Simulation summary

At the MACE-MPA-0 (machine-learned potential) level, Ag2BC2 [I4/mmm] (remark: doubtful: it relaxed to a cell whose proportions differ from the given one's by over 8%; without LO-TO splitting) shows an ω_max(Γ) of 1275 cm⁻¹.